First-principles data

Task: estimate the HSE06 + spin-orbit coupling result for Ba2CaIn2As4 (C2/m).
Answer: undoped Seebeck coefficient (600 K) -262 μV/K and undoped Seebeck coefficient (900 K) -178 μV/K

Q: What does HSE06 + spin-orbit coupling give for Ba2BiInO6 (Fm-3m)?
A: The undoped Seebeck coefficient (600 K) is -508 μV/K and the undoped Seebeck coefficient (900 K) is -340 μV/K.

Q: What does HSE06 + spin-orbit coupling give for IrSiTe (P21/c, No. 14)?
A: The undoped Seebeck coefficient (best conducting, 900 K) is 572 μV/K, the undoped Seebeck coefficient (second, 900 K) is 314 μV/K and the undoped Seebeck coefficient (third, 900 K) is -139 μV/K.

Task: estimate the HSE06 + spin-orbit coupling result for SrP3 (C2/m).
Answer: undoped Seebeck coefficient (600 K) -181 μV/K and undoped Seebeck coefficient (900 K) -144 μV/K

Task: estimate the HSE06 + spin-orbit coupling result for Ba2YCu5S6 (C2/m).
Answer: undoped Seebeck coefficient (900 K) -364 μV/K

Task: estimate the HSE06 + spin-orbit coupling result for PdBr2 (C2/c, No. 15).
Answer: undoped Seebeck coefficient (best conducting, 900 K) -907 μV/K, undoped Seebeck coefficient (second, 900 K) -763 μV/K and undoped Seebeck coefficient (third, 900 K) 560 μV/K

Task: estimate the HSE06 + spin-orbit coupling result for Ag2Ga2Te3S (C2, No. 5).
Answer: undoped Seebeck coefficient (900 K) -496 μV/K

Task: estimate the r²SCAN + spin-orbit coupling result for Cu3VSe2S2 (Cmm2, No. 35) (remark: The undoped crystal's own electrons and holes change the coefficient by 10 μV/K or more up to 10¹⁸ per cm³ at 900 K, and the second set's often at heavier doping and lower temperature too. Those values hang on the gap, and on giving electrons and holes the same relaxation time. r2SCAN usually makes a gap too narrow. HSE06 gives these bands a gap of 1.77 eV).
Answer: undoped Seebeck coefficient (a, 600 K) 545 μV/K, undoped Seebeck coefficient (a, 900 K) 436 μV/K, undoped Seebeck coefficient (b, 600 K) 573 μV/K, undoped Seebeck coefficient (b, 900 K) 466 μV/K, undoped Seebeck coefficient (c, 600 K) 554 μV/K and undoped Seebeck coefficient (c, 900 K) 455 μV/K

Q: What does r²SCAN + spin-orbit coupling give for Y3Au3Sb4 (I-43d, No. 220) (remark: The undoped crystal's own electrons and holes change the coefficient by 10 μV/K or more up to 10¹⁸ per cm³ at 600 K and up to 10¹⁹ at 900 K, and the second set's often at heavier doping and lower temperature too. Those values, of which some even have their sign reversed, hang on the gap, and on giving electrons and holes the same relaxation time. r2SCAN usually makes a gap too narrow. HSE06 gives these bands a gap of 0.86 eV)?
A: The undoped Seebeck coefficient (600 K) is -420 μV/K and the undoped Seebeck coefficient (900 K) is -303 μV/K.

Q: What does HSE06 + spin-orbit coupling give for Mg2SnSiAs4 (I-4)?
A: The undoped Seebeck coefficient (a, 900 K) is -483 μV/K and the undoped Seebeck coefficient (c, 900 K) is -275 μV/K.

Q: What does r²SCAN + spin-orbit coupling give for CaRh2B2 (Fddd) (remark: The undoped crystal's own electrons and holes change the coefficient by 10 μV/K or more up to 10²¹ per cm³ at 300 K, up to 10²¹ at 600 K and up to 10²¹ at 900 K, and the second set's often at heavier doping and lower temperature too. Those values hang on the overlap, and on giving electrons and holes the same relaxation time. r2SCAN can close a real gap. HSE06 gives these bands no gap)?
A: The undoped Seebeck coefficient (a, 300 K) is -13 μV/K, the undoped Seebeck coefficient (a, 600 K) is -27 μV/K, the undoped Seebeck coefficient (a, 900 K) is -42 μV/K, the undoped Seebeck coefficient (b, 300 K) is 15 μV/K, the undoped Seebeck coefficient (b, 600 K) is 29 μV/K and the undoped Seebeck coefficient (b, 900 K) is 40 μV/K.

Q: What does r²SCAN + spin-orbit coupling give for BaSe2 (C2/c) (remark: The undoped crystal's own electrons and holes change the coefficient by 10 μV/K or more up to 10¹⁹ per cm³ at 900 K, and the second set's often at heavier doping and lower temperature too. Those values, of which some even have their sign reversed, hang on the gap, and on giving electrons and holes the same relaxation time. r2SCAN usually makes a gap too narrow. HSE06 gives these bands a gap of 1.58 eV)?
A: The undoped Seebeck coefficient (600 K) is -746 μV/K and the undoped Seebeck coefficient (900 K) is -550 μV/K.